compound, symmetry, system, functional, remark, result
Ti2NbC2N, "I4mm, no. 107", "(110) surface plane, 13.0 Å film", optB88-vdW, -, E_vac − E_F 3.91 eV
VAs2O7, "P2_1, no. 4", -, r²SCAN+U, -, bulk modulus 55 GPa
MnIr8, "I4/mmm, no. 139", -, r2SCAN, -, Mn spin moment magnitude (with SOC) 3.30 μB; Ir spin moment magnitude (with SOC) 0.24 μB; total spin magnetization with SOC 1.32 μB per formula unit
monoclinic AlNbO4, -, -, r²SCAN shifted to the HSE06 gap, -, "n (E ∥ b, λ = 589 nm) 1.98; refractive index n at 16° from [100] (λ = 589 nm) 1.98; n at 589 nm along the indicatrix axis 34° from the crystallographic c axis 2.06"
MgCrF5, "C2/c, no. 15", -, r²SCAN+U, -, effective electron mass in the c direction 0.92 mₑ
TaNbMo2, "P4/mmm, no. 123", -, r2SCAN, -, number of electrons in occupied 5d states per Ta atom 3.9; DOS-weighted average of E − E_F over occupied Ta 5d states -2.04 eV; number of electrons in occupied 4d states per Nb atom 4.2; DOS-weighted average of E − E_F over occupied Nb 4d states -2.08 eV; number of electrons in occupied 4d states per Mo atom 5.3; DOS-weighted average of E − E_F over occupied Mo 4d states -1.98 eV
LaPdAgZn, "R3m, no. 160", -, r2SCAN, -, V/N 21.6 Å3/atom
CsCoRhF6, "Imma, no. 74", -, HSE06, -, calculated band gap 2.63 eV
amorphous Ge29As22Se27S22, -, -, r²SCAN+rVV10, a learned potential made the glass; its conductivities tend to be high, k_min(300 K) in the Cahill-Pohl model 0.34 W/m-K; Cahill–Pohl κ_min in the high-temperature limit 0.34 W/m-K; compressional wave velocity 2.65 km s⁻¹; shear wave speed 1.47 km s⁻¹
Ti3O3N2, "Cmc2_1, no. 36", -, r2SCAN, -, elastic tensor component C11 349 GPa; elastic tensor component C12 162 GPa; elastic tensor component C13 146 GPa; elastic tensor component C22 341 GPa; elastic tensor component C23 93.1 GPa; elastic tensor component C33 314 GPa
Sr3Pd3In8, "Immm, no. 71", -, r2SCAN, -, reflectivity at 450 nm 58 %; reflectivity at 550 nm 57 %; reflectivity at 633 nm 60 %; reflectivity at 650 nm 60 %
Sr2RuN3, "C2/c, no. 15", -, r2SCAN, -, minimum Ru–N interatomic distance 1.84 Å; minimum Sr–N interatomic distance 2.58 Å
rhombohedral perovskite LaAlO3, -, "Re_Al center, 1 in 8", PBEsol+SOC, "doubtful: the moment doesn't fit the electron count, so bands are partly filled on this k-mesh", net spin magnetisation per cell 1.888 μB; highest spin moment of any atom 1.402 μB; maximum magnitude of the site-projected orbital moment 0.096 μB
BaSr4O5, "C2/m, no. 12", -, r²SCAN+rVV10, -, bulk modulus 91 GPa
Sr2LaSi4, Immm, -, r2SCAN, -, E_f -0.59 eV/atom
SnVO4, "Cmmm, no. 65", -, r²SCAN+U, -, Curie transition temperature 22 K; magnetic transition temperature from mean-field theory (MFT) 62 K; Curie–Weiss θ 62 K; spin wave (SW) bandwidth W_SW 72 meV; spin-wave stiffness 31 meV Å²; A_ex 0.19 pJ/m
ScAu3Al, C2/m, -, r2SCAN, -, perceptual lightness L* 80; colour parameter a* 0.00; yellowness (b*) 3; chroma C* 3
AgIn3P2Te2, P-4m2, holes, HSE06+SOC, -, highest power factor normalised by the relaxation time at room temperature 23 ×10¹⁰ W/(m K² s); highest power factor normalised by the relaxation time at 600 K 45 ×10¹⁰ W/(m K² s); highest power factor normalised by the relaxation time at 900 K 61 ×10¹⁰ W/(m K² s)
BaGa2I8, "C2/m, no. 12", -, r²SCAN+rVV10, -, CBM effective mass 0.44 mₑ
CaPa2F11, "Ibam, no. 72", -, r2SCAN, -, plasma frequency 0.17 eV; root-mean-square Fermi velocity 0.19 ×10⁵ m/s; ρλ 341 ×10⁻¹⁶ Ω m²; lowest plasma frequency ω_p 0.09 eV; highest plasma frequency ω_p in any direction 0.22 eV; figure of merit ρλ along the optimal transport axis 211 ×10⁻¹⁶ Ω m²
Ti5Ge4, "Pnma, no. 62", -, r2SCAN, -, mean Bader charge on titanium atoms 1.23 e; mean Bader charge on germanium atoms -1.53 e
PdAu3Zn2, C2/m, -, r2SCAN, -, free-carrier plasma energy without interband screening 6.73 eV; minimum Drude plasma frequency over polarization directions 6.50 eV; localized surface plasmon resonance quality factor −ε_1/ε_2 at 633 nm 1.2; solar absorptance at zero transmittance 25 %; daylight transmittance of a 10 nm film 36 %; bandwidth of hyperbolic dispersion 0.00 eV
Ba6Au5P, "Immm, no. 71", -, r2SCAN, -, real part of the dielectric function at 633 nm -2.0; imaginary part of the dielectric function at 633 nm 9.5
chalcopyrite AgAlTe2, -, temperature: 300, Boltzmann equation in PBEsol, -, "mean κ_L at room temperature (BTE, PBEsol) 2.13 W/m-K; lowest directional κ_L at room temperature from the PBEsol phonon Boltzmann transport equation 2.04 W/m-K; κ_L,max/κ_L,min at room temperature from the PBEsol phonon BTE 1.07; PBEsol-BTE average phonon linewidth normalized by frequency at room temperature 2.31 %; interband tunnelling share of κ_lat at room temperature (Boltzmann equation, PBEsol functional) 3.79 %"